DFT results

DFT-PBEsol run on TaPO5 (#129) finished: cell volume V (Z = 2) = 166.5 Å³, volume per atom = 11.90 Å³
DFT-HSE06 run on tin(IV) oxide (SnO2) (#14) finished: cell volume V = 213.7 Å³, number of atoms in the cell = 18
DFT-PBEsol run on Li3AcAsP (C2/m) finished: cell volume V (24 atoms) = 459.6 Å³
DFT-r2SCAN run on cubic CsPbF3 (Pm-3m) finished: cell volume V (Z = 1) = 112.8 Å³
r2SCAN+rVV10 run on Pd2Ir2S5 (Pc) finished: cell volume V (72 atoms) = 1176 Å³
DFT-PBEsol run on SnPbSeTe (#5) finished: cell volume V (Z = 4) = 483.5 Å³
DFT-r2SCAN run on Mn2CrGa3 (P4/mmm) (remark: not the ground state) finished: cell volume V (Z = 2) = 172.3 Å³
MACE-MPA-0 (machine-learned potential) run on Cd2SeTe (#160) finished: cell volume V (hexagonal axes) = 400.8 Å³, number of formula units Z = 3
DFT-r2SCAN run on HfTiN (#31) finished: cell volume V = 82.98 Å³, number of atoms in the cell = 6
MACE-MPA-0 (machine-learned potential) run on Zr2Ta2CoIrSi4 (#21) finished: cell volume V (Z = 2) = 325.7 Å³, volume per atom = 16.28 Å³
MACE-MPA-0 (machine-learned potential) run on Ce2Zn17 (R-3m) finished: cell volume V (hexagonal axes) = 935.3 Å³, number of atoms in the cell = 57, volume per atom = 16.41 Å³
r2SCAN+U run on BaPbV2O6 (Pmm2) finished: cell volume V = 133.4 Å³, number of formula units Z = 1
DFT-r2SCAN run on epsilon-TiH2 (I4/mmm) finished: cell volume V (Z = 2) = 42.60 Å³, volume per atom = 7.100 Å³
DFT-r2SCAN run on filled skutterudite NdOs4P12 finished: cell volume V = 530.7 Å³, number of atoms in the cell = 34
r2SCAN+rVV10 run on Cs2PbB6O12 (#167) finished: cell volume V (hexagonal axes) = 1704 Å³, number of atoms in the cell = 126, volume per atom = 13.52 Å³
SCAN run on TaWV2Ge2 (#99) finished: cell volume V (Z = 1) = 87.41 Å³